Calculated properties

SnRh₄Ca₂Ge₃ (space group P4̄m2) by DFT (r2SCAN) -> ρλ product along the least favorable axis 48.8 ×10⁻¹⁶ Ω m²
ZrP₂O₆F₂ (space group P3̄m1), nanosheet, 2L by HSE06+D3 -> calculated min. direct gap 6.131 eV
CeWO4Br (space group Pc) by r2SCAN+U -> nearest-neighbour bond length d(W–O) 1.76 angstrom, nearest-neighbour bond length d(Ce–O) 2.46 angstrom, nearest-neighbour bond length d(Ce–Br) 3.11 angstrom
SnFe₂ (space group Pnma) by DFT (r2SCAN) -> volumetric mass density 8.50 g cm⁻³